DFT results

| Compound | Space group | System | Method | Result | experiment |
|---|---|---|---|---|---|
| B2 TiRu | Pm3̄m | +0.75% [111] uniaxial strain | r2SCAN | lattice constant a 3.073 Å; density 8.526 g/cm³; mean distance to the nearest neighbour 2.655 Å; shortest distance from Ru to its first shell of neighbours 2.655 Å; longest distance from Ru to its first shell of neighbours 2.679 Å; mean transverse strain -0.240 % | unstrained TiRu (CsCl type, Pm-3m): a = 3.06 Å |
| Ga3AsTe3 | Pmn21 | - | r2SCAN+rVV10 | field gradient Vzz (As) -1.65 ×10²¹ V/m²; field gradient's asymmetry (As) 0.57; quadrupole coupling size (As) 12.4 MHz; highest NQR line (As) 6.55 MHz | - |
| AuNi₅Sn₂ | I4/mmm | - | SevenNet-l3i5 (machine-learned potential) | elastic constant C44 49.16 GPa; Poisson's ratio (Hill average) 0.365; longitudinal speed of sound in a polycrystal 4.282 km/s; transverse speed of sound in a polycrystal 1.973 km/s; elastic Debye temperature 273.9 K | - |
| Nb₃Cl₈ | P3̄m1 | - | HSE06 | sizes of the largest moments within atomic spheres (Nb) 0.18 μB | - |